rhombohedral AlLaO3 (R-3c) by r2SCAN meta-GGA => computed Kane parameter E_p for the transition across the lowest direct bandgap 0.02 eV
SSb2Te2 (R-3m) by r2SCAN+rVV10 => computed Kane parameter E_p for the transition across the lowest direct bandgap 1.09 eV
Cd2AsI (P3m1) by r2SCAN+rVV10 => computed Kane parameter E_p for the transition across the lowest direct bandgap 2.70 eV